DFT results

r2SCAN with HSE06 band edges predicts that vanadium at the Ti position in TiAs2O7 (titanium pyroarsenate) (C2/c) (in the growth environment that most promotes this defect) has a defect formation enthalpy with the Fermi energy at midgap of 0.33 eV.
HSE06 gives C6H4BF3O2 (trifluorophenylboronic acid) (P-1) a calculated band-gap energy of 4.59 eV.
r2SCAN with HSE06 band edges gives RhGe on 4H-SiC(000-1) (remark: this method failed its lab check) an n-type SBH of 1.34 eV and a p-type SBH of 1.80 eV.
GW (G0W0@r2SCAN) predicts that andalusite (Al2SiO5) has a calculated band-gap energy of 8.44 eV. Measurements on it find a band gap of 9.2 eV (andalusite, 300 K, normal-incidence specular reflectance).
r2SCAN predicts that Zn3Ga2Se6 (R3) has a Zn-projected ⟨ωph⟩ of 145 cm⁻¹, a Ga-projected ⟨ωph⟩ of 175 cm⁻¹ and a Se-projected ⟨ωph⟩ of 155 cm⁻¹.
PBEsol predicts that Ta2MoW2CrN6 (C2/m) has a formation energy from the elements of -0.74 eV per atom.
r2SCAN with HSE06 band edges predicts that Li at the Cd position (Li_Cd) in Na3Cd2AsO6 (C2/m) (remark: further charges may be stable) has a number of unpaired spins in charge state 0 of 1 and a number of unpaired spins in charge state -1 of 0.00.
r2SCAN gives Fe4Sb (I4/mmm) a net magnetization of 2.21 μB per atom.
HSE06 gives Ag3Ni2RhO6 (C2/m) a calculated energy gap for one spin direction of 2.42 eV.
HSE06 gives a (010)-oriented surface of Ba8Ni6N7 (C2/c) (terminated by 2 Ba over 2 N, from the bulk band edges) a VBM depth below vacuum of 2.74 eV.
r2SCAN+rVV10 shifted to the HSE06 gap gives BN2S2OF7 (P21/m) a n(0) of 1.51, an ε∞ of 2.29, a real part of the complex refractive index at 589 nm of 1.52, a long-wavelength birefringence of 0.138, a Δn(589 nm) of 0.145 and an Abbe value of 72.
r2SCAN+rVV10 predicts that CsRbNiH6 (P3m1) has a H 1s electron count per atom (filled states) of 1.3 and an occupied H 1s band centre relative to the VBM of -1.27 eV.